C5H5NO3S in P21/c, at 2 GPa by r2SCAN+D3(BJ) => lowest optical-branch frequency at the BZ center (negative for an imaginary mode) 28.47 1/cm
tetragonal WSiO4 in I41md, no. 109, in the RuWO4 lattice by DFT (r2SCAN) => lowest optical-branch frequency at the BZ center (negative for an imaginary mode) -303.1 1/cm
monoclinic In2Ga2AsP2Sb in P2, no. 3, +2% (100) biaxial strain by DFT-PBEsol => lowest optical-branch frequency at the BZ center (negative for an imaginary mode) 53.03 1/cm
MgScPt2Ga2 in P-3m1 by DFT-PBEsol => lowest optical-branch frequency at the BZ center (negative for an imaginary mode) 24.90 1/cm
TiNbGa2As2 in P4mm by hybrid DFT (HSE06) => lowest optical-branch frequency at the BZ center (negative for an imaginary mode) 82.08 1/cm
Lu2ZnTiO6 in R-3 by DFT-PBEsol => lowest optical-branch frequency at the BZ center (negative for an imaginary mode) 110.0 1/cm, average high-frequency dielectric constant 5.270, isotropically averaged refractive index n(λ → ∞) 2.296, refractive index difference n_e − n_o 0.033
trigonal KSbS2 in P-3m1, no. 164 by BEEF-vdW => lowest optical-branch frequency at the BZ center (negative for an imaginary mode) -26.56 1/cm
tetragonal CaMgSe2 in P4/mmm, no. 123 by PET-MAD-S 1.6 (machine-learned potential) => lowest optical-branch frequency at the BZ center (negative for an imaginary mode) 77.18 1/cm
BaAl2O4 in P6322 by DFT-PBEsol => lowest optical-branch frequency at the BZ center (negative for an imaginary mode) 39.70 1/cm
trigonal WSi5C6 in P3m1, no. 156 by HISS => lowest optical-branch frequency at the BZ center (negative for an imaginary mode) 81.42 1/cm
tetragonal Mg3Cu2Sn in P4/mmm, no. 123 by DFT-PBEsol => lowest optical-branch frequency at the BZ center (negative for an imaginary mode) 52.66 1/cm
rhombohedral PdPtH6 in R-3, no. 148, +0.8% (10-10) biaxial strain by hybrid DFT (HSE06) => lowest optical-branch frequency at the BZ center (negative for an imaginary mode) 148.9 1/cm